Calculated properties

tetragonal CdZnTe2(100) [zincblende (110)] on tetragonal HgCdTe2(001) [zincblende (100)] / r2SCAN+rVV10 with HSE06 band edges / band offset VBM(CdZnTe2) − VBM(HgCdTe2) -0.08 eV / band offset CBM(CdZnTe2) − CBM(HgCdTe2) 1.01 eV
hexagonal InGaO3(11-20) on tetragonal ZnIn2Se4(100) / r2SCAN+rVV10 with HSE06 band edges / band offset VBM(InGaO3) − VBM(ZnIn2Se4) -0.23 eV / band offset CBM(InGaO3) − CBM(ZnIn2Se4) 1.26 eV